According to DFT-r2SCAN, Ca3Mg2Au4 (C2/m) has a volume-specific absorption cross-section σ$_{abs}$/V of a small sphere in H₂O (400–700 nm) of 33 μm²/μm³ and a volume-specific absorption cross-section σ$_{abs}$/V of a small sphere in H₂O (700–1350 nm) of 5.2 μm²/μm³.